Calculated properties

Crystal  Space group  Theory  Result
NiPt2B (nickel platinum boride)  Pnma, #62  DFT (r2SCAN)  B-site V_zz -0.57 ×10²¹ V/m²; (V_xx − V_yy)/V_zz at the B site 0.33
LaNiCuSi2 (lanthanum nickel copper silicide)  I-4m2, #119  DFT (r2SCAN)  Si-site V_zz 2.61 ×10²¹ V/m²; (V_xx − V_yy)/V_zz at the Si site 0.35
Ca2Te2O7  Cm, #8  DFT (r2SCAN)  Ca-site V_zz -3.08 ×10²¹ V/m²; (V_xx − V_yy)/V_zz at the Ca site 0.43; Ca quadrupolar coupling magnitude 3.04 MHz; highest ν_NQR(Ca) 0.639 MHz
K3CaPu2O9 (potassium calcium plutonium oxide)  Cm, #8  r²SCAN+U  Ca-site V_zz -0.37 ×10²¹ V/m²; (V_xx − V_yy)/V_zz at the Ca site 0.38; Ca quadrupolar coupling magnitude 0.361 MHz; highest ν_NQR(Ca) 0.076 MHz